G0W0+BSE run on CsN3 (R-3m) finished: ground-state direct-exciton binding energy = 3.466 eV, lowest optically allowed excitonic transition energy = 5.727 eV, real part of the complex refractive index at 589 nm with excitonic effects = 1.538
HSE06+BSE run on BaLa2TiO6 (C2/m) (remark: doubtful) finished: ground-state direct-exciton binding energy = 0.670 eV, lowest optically allowed excitonic transition energy = 4.259 eV, real part of the complex refractive index at 589 nm with excitonic effects = 2.255
G0W0+BSE run on CsPbGeO₃F (P6̄m2, #187) finished: ground-state direct-exciton binding energy = 1.016 eV, lowest optically allowed excitonic transition energy = 4.315 eV, real part of the complex refractive index at 589 nm with excitonic effects = 2.003
HSE06+BSE run on HfO₂ (Pmn2₁, #31) finished: ground-state direct-exciton binding energy = 0.646 eV, real part of the complex refractive index at 589 nm with excitonic effects = 2.281; vs experiment: HfO2 (phase not stated): refractive index 1.95 (infrared)